crystal & symmetry & method & index of refraction (polarization at polar angle 6° from z, azimuth 68° from x) & index of refraction (polarization at polar angle 84° from z, azimuth −94° from x) & index of refraction (polarization at polar angle 88° from z, azimuth 175° from x) \\
\hline
Ba3SrSi8O8N8 & P1 & r2SCAN & 1.822 & 1.859 & 1.880 \\